Task: estimate the DFT-r2SCAN result for Sr2PdPt4Sb3 (space group P-4m2).
Answer: volume of the unit cell (10 atoms) 223.8 Å³

Q: What does DFT-PBEsol give for CoNiAgSb4 (space group C2/m)?
A: The unit cell volume (28 atoms) is 560.1 Å³.

Q: What does PET-OMat-S (machine-learned potential) give for ZnMg2O3 (space group #164)?
A: The unit cell volume (Z = 1) is 58.99 Å³ and the volume per atom is 9.831 Å³.

Q: What does GFN1-xTB (tight binding) give for Mo2WNbS8 (space group #187) (remark: doubtful: it relaxed to a cell whose proportions differ from the given one's by over 8%)?
A: The conventional cell volume is 206.0 Å³ and the number of atoms in the cell is 12.

Task: estimate the DFT (LDA) result for Ca2Sr2BaO5 (space group #12).
Answer: cell volume V 315.5 Å³ and number of formula units Z 2

Task: estimate the DFT-PBEsol result for SrPd2SiAs (space group I4mm).
Answer: unit cell volume (Z = 2) 185.3 Å³

Task: estimate the PET-OMAD-S (machine-learned potential) result for InSe (space group #58) (remark: doubtful: it relaxed to a cell whose proportions differ from the given one's by over 8%).
Answer: unit cell volume 204.9 Å³ and number of formula units Z 4

Q: What does PET-OMAD-S (machine-learned potential) give for rock-salt LiBr?
A: The cell volume V is 158.4 Å³ and the number of atoms in the cell is 8.

Q: What does r2SCANh give for Cu24As7S32At (space group P-42m)?
A: The unit cell volume (64 atoms) is 1178 Å³.

Task: estimate the DFT-PBEsol result for Al2Ga3LuP6 (space group #156).
Answer: unit cell volume (12 atoms) 257.7 Å³

Q: What does r2SCAN+rVV10 give for V2O5 (space group #9)?
A: The volume of the conventional unit cell is 358.4 Å³ and the number of atoms in the cell is 28.

Task: estimate the DFT-PBEsol result for Li2MnSiSe4 (space group I-42m).
Answer: cell volume V 360.2 Å³, number of formula units Z 2 and volume per atom 22.51 Å³

Task: estimate the SevenNet-0+D3(BJ) (machine-learned potential) result for SnAg2Se2Te (space group #36).
Answer: unit cell volume 698.8 Å³ and number of formula units Z 4

Q: What does r2SCAN+D3(BJ) give for Nb4S3Te5 (space group #6)?
A: The unit cell volume is 297.0 Å³, the number of formula units Z is 1 and the volume per atom is 24.75 Å³.

Q: What does DFT-r2SCAN give for Zn3SSe2 (space group #156)?
A: The volume of the unit cell (Z = 2) is 260.1 Å³.

Q: What does DFT (LDA) give for Ag2Li7N3 (space group #166)?
A: The unit cell volume (hexagonal axes, 36 atoms) is 400.2 Å³.

Q: What does MACE-MPA-0 (machine-learned potential) give for Th2S3-type Ti2O3 (space group Pnma)?
A: The unit cell volume is 182.9 Å³, the number of formula units Z is 4 and the volume per atom is 9.143 Å³.

Q: What does r2SCAN+rVV10 give for TaGaO4 (space group #112)?
A: The unit cell volume is 205.1 Å³, the number of formula units Z is 2 and the volume per atom is 17.09 Å³.

Q: What does DFT-PBEsol give for Al2S2Se (space group #109)?
A: The volume of the conventional unit cell (20 atoms) is 478.8 Å³.

Q: What does DFT-r2SCAN give for Mn3Co2CuO8 (space group #2)?
A: The cell volume V (14 atoms) is 144.3 Å³.

Q: What does DFT-r2SCAN give for stannite-type HgCu2GeS4?
A: The volume of the conventional unit cell is 318.3 Å³ and the number of atoms in the cell is 16.

Q: What does r2SCAN+rVV10 give for GaNi2Mg (space group #123)?
A: The conventional cell volume (4 atoms) is 50.80 Å³.

Q: What does SevenNet-0 (machine-learned potential) give for ZnCd2MgTe4 (space group #160)?
A: The volume of the conventional unit cell (hexagonal axes, 24 atoms) is 819.9 Å³.

Q: What does r2SCAN+rVV10 give for AuHgSe (space group #12)?
A: The cell volume (Z = 4) is 298.7 Å³.